Calculated properties

With r2SCAN+U, we obtain for Fe(SeO4)F [P-1] a frequency of the highest phonon mode of 958 cm-1, a highest zone-centre LO frequency of 955 cm-1, an average phonon frequency ⟨ω⟩ of 387 cm-1, an equivalent Debye temperature for the first phonon frequency moment of 742 K, a max. phononic bandgap width of 280 cm-1 and a vibrational zero-point energy of 71.9 meV atom⁻¹.
Calculations on YAlO₃ (yttrium orthoaluminate) [Cmcm] with r²SCAN (remark: has imaginary modes) yield a frequency of the highest phonon mode of 953 cm-1.
With r2SCAN+rVV10, we obtain for P2S3 [Pmn21] a frequency of the highest phonon mode of 513 cm-1, a highest zone-centre LO frequency of 513 cm-1, an average phonon frequency ⟨ω⟩ of 268 cm-1, an equivalent Debye temperature for the first phonon frequency moment of 514 K, a max. phononic bandgap width of 74 cm-1 and a vibrational zero-point energy of 49.8 meV atom⁻¹.
Calculations on CsH [Cmcm] with r2SCAN+rVV10 yield a frequency of the highest phonon mode of 748 cm-1 and a highest zone-centre LO frequency of 748 cm-1.
Calculations on SbS [P3̄m1] with r2SCAN+rVV10 (remark: has imaginary modes; may be too low, without LO-TO splitting) yield a frequency of the highest phonon mode of 277 cm-1.
As measured, Y2O3 (Ia-3) has a Debye temperature of 451 K. Calculations on B-type yttrium(III) oxide with r²SCAN yield a frequency of the highest phonon mode of 644 cm-1, a highest zone-centre LO frequency of 644 cm-1, an average phonon frequency ⟨ω⟩ of 314 cm-1, an equivalent Debye temperature for the first phonon frequency moment of 603 K, a max. phononic bandgap width of 0 cm-1 and a vibrational zero-point energy of 58.5 meV atom⁻¹.
Calculations on beta-zirconium nitride bromide with r2SCAN+rVV10 yield a frequency of the highest phonon mode of 707 cm-1, a highest zone-centre LO frequency of 664 cm-1, an average phonon frequency ⟨ω⟩ of 295 cm-1, an equivalent Debye temperature for the first phonon frequency moment of 566 K, a max. phononic bandgap width of 102 cm-1 and a vibrational zero-point energy of 54.8 meV atom⁻¹.
With r²SCAN, we obtain for Ba₂PN₃ [P1̄] a frequency of the highest phonon mode of 996 cm-1, a highest zone-centre LO frequency of 996 cm-1, an average phonon frequency ⟨ω⟩ of 363 cm-1, an equivalent Debye temperature for the first phonon frequency moment of 697 K, a max. phononic bandgap width of 73 cm-1 and a vibrational zero-point energy of 67.6 meV atom⁻¹.